{"compound": "Cu2MnSiS4", "space_group": "Pmn21", "system": "(110) surface, ending in MnS over CuS", "method": "r2SCAN", "surface energy γ [J/m2]": 0.37}
{"compound": "Rh2Ge3Te3(10-11) surface", "space_group": "R-3", "method": "r2SCAN", "surface energy γ [J/m2]": 0.75}
{"compound": "calcium pyrovanadate(110) surface", "space_group": "C2/m", "system": "16.7 Å thick layer", "method": "HSE06", "surface energy γ [J/m2]": 0.51}
{"compound": "CoPt2Ni", "space_group": "I4/mmm", "system": "(100) surface, 5.7 Å film", "method": "r2SCAN", "surface energy γ [J/m2]": 2.20}
{"compound": "cobalt aluminum silicide Co2AlSi2", "space_group": "P-3m1", "system": "(0001)-oriented surface, Si-terminated, with Co beneath", "method": "r2SCAN", "surface energy γ [J/m2]": 1.78}
{"compound": "Y2IrAl8 intermetallic", "space_group": "P4/mmm", "system": "(103)-oriented surface", "method": "r2SCAN", "surface energy γ [J/m2]": 1.37}
{"compound": "tin antimonide SnSb3", "space_group": "R-3m", "system": "(0001)-oriented surface, 11.0 Å thick layer", "method": "HISS+SOC", "remark": "doubtful: it includes the strain energy of another functional's geometry", "surface energy γ [J/m2]": 0.24}
{"compound": "Cr3TeSe2(01-12) surface", "space_group": "R-3m", "method": "r2SCAN+rVV10", "surface energy γ [J/m2]": 0.69}
{"compound": "W3Se6S4(11-2) surface", "space_group": "C2", "method": "r2SCAN+rVV10", "surface energy γ [J/m2]": 0.66}
{"compound": "Rb2AsCl5", "space_group": "I4mm", "system": "(101) surface", "method": "r2SCAN+rVV10", "surface energy γ [J/m2]": 0.16}
{"compound": "Na2Zn2Si2O7(100) surface", "space_group": "Ama2", "method": "r2SCAN", "surface energy γ [J/m2]": 0.71}
{"compound": "lead(IV) sulfide(112) surface", "space_group": "C2/c", "method": "r2SCAN+rVV10", "surface energy γ [J/m2]": 0.41}
{"compound": "TaIrGe", "space_group": "F-43m", "system": "(331) surface", "method": "r2SCAN", "remark": "may be polar", "surface energy γ [J/m2]": 2.52}
{"compound": "zirconium tin telluride ZrSnTe", "space_group": "P4/nmm", "system": "(101)-oriented surface, Te-terminated, with Sn beneath", "method": "r2SCAN", "surface energy γ [J/m2]": 0.84}
{"compound": "Pt3Ag2 intermetallic", "space_group": "I4/mmm", "system": "(110)-oriented surface, 5.9 Å thick layer", "method": "HISS", "remark": "doubtful: it includes the strain energy of another functional's geometry", "surface energy γ [J/m2]": 1.55}
{"compound": "HfPdIn", "space_group": "P-62m", "system": "(10-10) surface, 6.6 Å film", "method": "LDA", "remark": "doubtful: it includes the strain energy of another functional's geometry", "surface energy γ [J/m2]": 2.13}
{"compound": "Nb4WSi3", "space_group": "I4/mcm", "system": "(210) surface", "method": "r2SCAN", "surface energy γ [J/m2]": 2.61}
{"compound": "α-cesium perrhenate(114) surface", "method": "r2SCAN", "surface energy γ [J/m2]": 0.14}
{"compound": "bismuth iridate pyrochlore(100) surface", "method": "r2SCAN", "surface energy γ [J/m2]": 1.31}
{"compound": "pyrite-type zinc diselenide(210) surface", "system": "terminated by a half-occupied layer of Zn, with Se beneath", "method": "r2SCAN", "surface energy γ [J/m2]": 0.28}
{"compound": "MgIr2In intermetallic", "space_group": "Fm-3m", "system": "(110)-oriented surface, 6.7 Å thick layer", "method": "MACE-MPA-0 (machine-learned potential)", "surface energy γ [J/m2]": 1.57}
{"compound": "cesium hexachloroselenate(110) surface", "space_group": "Fm-3m", "system": "10.9 Å thick layer", "method": "optB88-vdW", "remark": "doubtful: it includes the strain energy of another functional's geometry", "surface energy γ [J/m2]": 0.26}
{"compound": "TaNb2Mo5", "space_group": "I4/mmm", "system": "(100) surface, 9.0 Å film", "method": "PBEsol", "surface energy γ [J/m2]": 2.94}
{"compound": "MnPt2Al4 intermetallic", "space_group": "R-3m", "system": "(01-12)-oriented surface", "method": "r2SCAN", "surface energy γ [J/m2]": 1.43}
{"compound": "Ta3Co3GaSb2", "space_group": "Imm2", "system": "(051) surface, no spin", "method": "r2SCAN", "surface energy γ [J/m2]": 1.77}
{"compound": "CeCoGe", "space_group": "P4/nmm", "system": "(100) surface, 6.1 Å film", "method": "PBEsol", "surface energy γ [J/m2]": 1.28}
{"compound": "HfZrRuPtSb2(100) surface", "space_group": "Pmm2", "method": "r2SCAN", "remark": "may be polar", "surface energy γ [J/m2]": 1.72}
{"compound": "gadolinium palladium silicide GdPd2Si", "space_group": "Pnma", "system": "(010)-oriented surface, Pd-terminated, with GdSi beneath", "method": "r2SCAN", "surface energy γ [J/m2]": 1.54}
{"compound": "lanthanum antimonide La2Sb", "space_group": "Pnma", "system": "(010)-oriented surface, 10.1 Å thick layer", "method": "r2SCAN", "surface energy γ [J/m2]": 0.80}
{"compound": "ordered Ba0.5Sr0.5F(11-20) surface", "space_group": "R-3m", "system": "8.8 Å thick layer", "method": "HISS+SOC", "remark": "doubtful: it includes the strain energy of another functional's geometry", "surface energy γ [J/m2]": 0.36}
{"compound": "ThMn2Co3", "space_group": "P6/mmm", "system": "(21-30) surface", "method": "r2SCAN", "surface energy γ [J/m2]": 1.76}
{"compound": "Sr3Ga2O6", "space_group": "R-3m", "system": "(21-31) surface", "method": "r2SCAN", "surface energy γ [J/m2]": 0.99}